First-principles data

1. cubic SrLu<sub>2</sub>O<sub>4</sub> [No. 227], T = 300 K: r2SCAN meta-GGA median free path (heat carriers) 130 nm, median speed (heat carriers) 2.5 km/s, median lifetime (heat carriers) 44 ps
2. orthorhombic K<sub>2</sub>CoSe<sub>2</sub> [No. 72], T = 300 K: r2SCAN+rVV10 median free path (heat carriers) 17 nm, median speed (heat carriers) 1.7 km/s, median lifetime (heat carriers) 7.9 ps
3. monoclinic Ac<sub>2</sub>(CN<sub>2</sub>)S<sub>2</sub> [No. 12], T = 600 K: r2SCAN meta-GGA median free path (heat carriers) 24 nm, median speed (heat carriers) 2.1 km/s, median lifetime (heat carriers) 11 ps
4. orthorhombic BaAgScSe<sub>3</sub> [No. 63], T = 300 K: r2SCAN+rVV10 median free path (heat carriers) 16 nm, median speed (heat carriers) 2.0 km/s, median lifetime (heat carriers) 8.0 ps
5. monoclinic MgSiS<sub>3</sub> [No. 11], T = 600 K: r2SCAN+rVV10 median free path (heat carriers) 15 nm, median speed (heat carriers) 3.1 km/s, median lifetime (heat carriers) 3.9 ps
6. diopside (CaMgSi<sub>2</sub>O<sub>6</sub>) [No. 15], T = 600 K: r2SCAN meta-GGA median free path (heat carriers) 7.0 nm, median speed (heat carriers) 3.9 km/s, median lifetime (heat carriers) 1.9 ps
7. tetragonal Zn<sub>2</sub>GeSiP<sub>4</sub> [No. 82], T = 600 K: r2SCAN meta-GGA median free path (heat carriers) 270 nm, median speed (heat carriers) 3.4 km/s, median lifetime (heat carriers) 65 ps
8. hexagonal NaCe<sub>3</sub>GeS<sub>7</sub> [No. 173], T = 600 K: r2SCAN meta-GGA median free path (heat carriers) 20 nm, median speed (heat carriers) 2.6 km/s, median lifetime (heat carriers) 6.0 ps